DFT results

Q: What does r2SCAN+rVV10 give for trigonal MgSc₂TaS₆ (space group No. 162) (remark: the magnetic order is undecided)?
A: The net moment per formula unit is 0.89 μB.

Task: estimate the vdW-DF-cx result for orthorhombic NbPdTe₅ (space group No. 63).
Answer: net moment per formula unit 0.00 μB

Q: What does r2SCAN give for rhombohedral Ba₃Pt₈Tl (space group No. 160)?
A: The net moment per formula unit is 0.00 μB.

Task: estimate the HSE06+D3 result for BONH2 (space group P212121).
Answer: net moment per formula unit 0.00 μB

Q: What does r2SCAN give for orthorhombic La₂Pt₃Ge₅ (space group No. 72)?
A: The net moment per formula unit is 0.00 μB.

Q: What does vdW-DF-cx give for rhombohedral LiFeF₆ (space group No. 148) (remark: other calculations of this phase find no net moment)?
A: The net moment per formula unit is 3.00 μB.

Task: estimate the r2SCAN result for rhombohedral Gd₃Pd₄ (space group No. 148) (remark: the magnetic order is undecided).
Answer: net moment per formula unit 7.2 μB

Task: estimate the r2SCAN result for orthorhombic ScCoNi₂Be₂ (space group No. 65).
Answer: net moment per formula unit 1.18 μB